{"formula": "cubic Y2O3", "sg": "Ia-3", "xc": "PBEsol", "calculated direct gap Eg,dir [eV]": 4.135, "lab value": "band gap 5.6 eV (approximate)"}
{"formula": "tetragonal InAu4Ca2Ge3", "sg": "No. 115", "xc": "r²SCAN", "remark": "metallic, and in good metals electrons carry most of the heat", "Pugh's ductility index (B/G)": 3.61, "vl [km s⁻¹]": 3.44, "transverse speed of sound [km s⁻¹]": 1.55, "mean sound speed [km s⁻¹]": 1.74, "Debye temp. [K]": 188, "minimal lattice thermal conductivity (k_min) [W/m-K]": 0.47}
{"formula": "RhSbTe", "sg": "Pnma", "xc": "r²SCAN", "atomic volume [A^3/atom]": 24.1}
{"formula": "orthorhombic Al4La4Ge6Si12O13", "sg": "No. 71", "case": "(001) slab", "xc": "r²SCAN", "electron work function [eV]": 5.65}
{"formula": "monoclinic Al2GaN3", "sg": "No. 8", "xc": "r2SCAN with spin–orbit coupling", "SOC-induced valence-band spin splitting [meV]": 1, "k-linear spin-splitting coefficient of the valence band [eV Å]": 0.14, "conduction band spin-splitting energy [meV]": 0.00}
{"formula": "orthorhombic HgBaGeTe4", "sg": "No. 40", "xc": "HSEsol", "calculated band gap [eV]": 1.03}
{"formula": "monoclinic Ti2Pu2O7", "sg": "No. 12", "xc": "r2SCAN+U", "average partial charge on plutonium by Bader partitioning [e]": 2.18, "average partial charge on titanium by Bader partitioning [e]": 2.30, "average partial charge on oxygen by Bader partitioning [e]": -1.28}
{"formula": "rhombohedral C4F6", "sg": "No. 166", "case": "(0001) biaxial strain, ε = +2%", "xc": "PBEsol+D3(BJ)", "frequency of the lowest Γ-point optical mode (negative values denote imaginary frequencies) [cm-1]": 36.52}
{"formula": "rhombohedral KSn2P3O12", "sg": "No. 148", "case": "n-type carriers", "xc": "r2SCAN with spin–orbit coupling", "thermopower S with 1e+18 carriers/cm³ at 900 K [μV/K]": -558, "thermopower S with 1e+19 carriers/cm³ at 900 K [μV/K]": -361, "thermopower S with 1e+20 carriers/cm³ at 900 K [μV/K]": -175}
{"formula": "Cd3Nd", "sg": "Fm-3m", "xc": "PBEsol+SOC", "remark": "not the ground state", "magnetization M [μB per atom]": 0.87}
{"formula": "tetragonal SnHgK2Se4", "sg": "No. 121", "xc": "HSE06", "calculated band gap [eV]": 2.44, "lab value": "SnHgK2Se4 (tetragonal): band gap 2.01 eV"}
{"formula": "trigonal Be8Ru3Ti", "sg": "No. 156", "xc": "r²SCAN", "number of electrons in occupied 3d states per Ti atom": 2.7, "DOS-weighted average of E − EF over occupied Ti 3d states [eV]": -2.24, "number of electrons in occupied 4d states per Ru atom": 7.1, "DOS-weighted average of E − EF over occupied Ru 4d states [eV]": -2.94}